{"formula": "monoclinic ZrO2", "sg": "P21/c", "case": "Ge on Zr's site next to a vacancy of Zr", "xc": "DFT-HSE06", "remark": "the host may rearrange around Ge_Zr–v_Zr(0); the host may rearrange around v_Zr(0); v_Zr can rearrange into a lower defect", "binding energy (positive if they attract) (Ge_Zr(0) + v_Zr(0) → Ge_Zr–v_Zr(0)) [eV]": 0.75}
{"formula": "monoclinic HfO2", "sg": "P21/c", "case": "Ba on Hf's site next to Sn on Hf's site", "xc": "DFT-r2SCAN", "remark": "the host may rearrange around Ba_Hf–Sn_Hf(0); the host may rearrange around Ba_Hf(0)", "binding energy (positive if they attract) (Ba_Hf(0) + Sn_Hf(0) → Ba_Hf–Sn_Hf(0)) [eV]": 0.58}